Ia-3 In2O3(100) on Fm-3m BaS(100) by r²SCAN+rVV10 with HSE06 band edges => valence band offset ΔEv (positive if lower in BaS) -1.80 eV, conduction band offset ΔEc (positive if lower in BaS) -2.26 eV
BaHCl (101)/RuP2 (101) by r²SCAN+rVV10 with HSE06 band edges => valence band offset ΔEv (positive if lower in RuP2) -1.88 eV, conduction band offset ΔEc (positive if lower in RuP2) 1.51 eV
CdZnTe2 (112) [zincblende (110)]/KSmS2 (10-14) by r²SCAN+rVV10 with HSE06 band edges (remark: 4f levels left out) => valence band offset ΔEv (positive if lower in KSmS2) 1.03 eV, conduction band offset ΔEc (positive if lower in KSmS2) -0.53 eV
AlP (110)/Si (110) by HSE06 => valence band offset ΔEv (positive if lower in Si) -1.11 eV [experiment: the interface of AlP with Si: valence band offset 1.35 eV (Si's edge is the higher)]
Ba2ZrS4 (001)/MgTiO3 (10-14) by r²SCAN+rVV10 with HSE06 band edges => valence band offset ΔEv (positive if lower in MgTiO3) 2.53 eV, conduction band offset ΔEc (positive if lower in MgTiO3) -1.38 eV
SiO2 (100) (P4_12_12)/orthorhombic BaTiO3 (010) by r²SCAN+rVV10 with HSE06 band edges => valence band offset ΔEv (positive if lower in BaTiO3) -1.43 eV, conduction band offset ΔEc (positive if lower in BaTiO3) 2.61 eV
GaAs (100)/monoclinic Al2O3 (100) by r²SCAN+rVV10 with HSE06 band edges => valence band offset ΔEv (positive if lower in Al2O3) 4.02 eV, conduction band offset ΔEc (positive if lower in Al2O3) -1.31 eV [experiment: the interface of GaAs with Al2O3: valence band offset 3.67 eV (GaAs's edge is the higher, film, HR-XPS core-level), conduction band offset 2.09 eV (Al2O3's edge is the higher, (100) face, ALD film on S-passivated n-GaAs, XPS and energy loss)]
P-3m1 SrMg2As2(10-11) on P63mc BeO(10-10) by r²SCAN+rVV10 with HSE06 band edges => valence band offset ΔEv (positive if lower in BeO) 4.77 eV, conduction band offset ΔEc (positive if lower in BeO) -2.97 eV
ScAl3N4 (010) [wurtzite (11-20)]/AlInP2 (100) [zincblende (110)] by r²SCAN+rVV10 with HSE06 band edges => valence band offset ΔEv (positive if lower in AlInP2) -1.84 eV, conduction band offset ΔEc (positive if lower in AlInP2) 1.01 eV
R-3c LaAlO3(11-20) on F-43m CdSe(110) by r²SCAN+rVV10 with HSE06 band edges => valence band offset ΔEv (positive if lower in CdSe) -1.80 eV, conduction band offset ΔEc (positive if lower in CdSe) 2.05 eV
rhombohedral BaTiO3 (11-20)/cubic La2O3 (110) by r²SCAN+rVV10 with HSE06 band edges => valence band offset ΔEv (positive if lower in La2O3) -0.34 eV, conduction band offset ΔEc (positive if lower in La2O3) -1.58 eV
Fd-3m ZnCr2O4(100) on Fd-3m Si(100) by r²SCAN+rVV10 with HSE06 band edges => valence band offset ΔEv (positive if lower in Si) -1.64 eV, conduction band offset ΔEc (positive if lower in Si) 1.50 eV
Pmc21 AlGaN2(100) [wurtzite (11-20)] on C2/c Nb2O5(100) by r²SCAN+rVV10 with HSE06 band edges => valence band offset ΔEv (positive if lower in Nb2O5) 1.02 eV, conduction band offset ΔEc (positive if lower in Nb2O5) 1.30 eV
rhombohedral GeTe (11-20)/AgInSe2 (110) by r²SCAN+rVV10 with HSE06 band edges => valence band offset ΔEv (positive if lower in AgInSe2) 1.14 eV, conduction band offset ΔEc (positive if lower in AgInSe2) 0.96 eV
Pb2ZrTiO6 (110) [perovskite (100)]/SiSe2 (110), fit 2 by r²SCAN+rVV10 with HSE06 band edges => valence band offset ΔEv (positive if lower in SiSe2) 0.330 eV
P42/mnm MgF2(101) on R3m MoS2(0001) by r²SCAN+rVV10 with HSE06 band edges => valence band offset ΔEv (positive if lower in MoS2) -4.65 eV, conduction band offset ΔEc (positive if lower in MoS2) 3.58 eV
InTaO4 (110)/MnTiO3 (10-14) by r²SCAN+rVV10 with HSE06 band edges => valence band offset ΔEv (positive if lower in MnTiO3) -1.23 eV, conduction band offset ΔEc (positive if lower in MnTiO3) 0.772 eV
CaZrO3 (100)/CaTiO3 (001) by r²SCAN+rVV10 with HSE06 band edges => valence band offset ΔEv (positive if lower in CaTiO3) -0.171 eV, conduction band offset ΔEc (positive if lower in CaTiO3) 1.54 eV
Sb2S3 (100)/cubic ZnS (110) by r²SCAN+rVV10 with HSE06 band edges => valence band offset ΔEv (positive if lower in ZnS) 0.26 eV, conduction band offset ΔEc (positive if lower in ZnS) -1.36 eV
Bi2SiO5 (100)/SrTiO3 (100), fit 2 by r²SCAN+rVV10 with HSE06 band edges => valence band offset ΔEv (positive if lower in SrTiO3) 0.278 eV, conduction band offset ΔEc (positive if lower in SrTiO3) 0.680 eV
SrS (100)/RbN3 (001) by r²SCAN+rVV10 with HSE06 band edges => valence band offset ΔEv (positive if lower in RbN3) 1.83 eV, conduction band offset ΔEc (positive if lower in RbN3) -0.315 eV
Li2O (111)/BaSnO3 (110) by r²SCAN+rVV10 with HSE06 band edges => valence band offset ΔEv (positive if lower in BaSnO3) 1.98 eV, conduction band offset ΔEc (positive if lower in BaSnO3) 6.06 eV
CdP2 (010)/Bi12SiO20 (100) by r²SCAN+rVV10 with HSE06 band edges => valence band offset ΔEv (positive if lower in Bi12SiO20) 1.78 eV
Ba3TiS5 (001)/SiC (100) (F-43m) by r²SCAN+rVV10 with HSE06 band edges => valence band offset ΔEv (positive if lower in SiC) -0.50 eV, conduction band offset ΔEc (positive if lower in SiC) -0.52 eV